First-principles data

compound & symmetry & case & functional & binding energy of an extra nitrogen atom to the host lattice [eV] & volume occupied by a single inserted N atom [Å^3] & ΔM_tot of the cell on adding one N atom [μB] \\
\hline
Al₈Sr₃Th & Pmma & Nᵢ & DFT-r2SCAN & 1.84 & 8.7 & 0.00 \\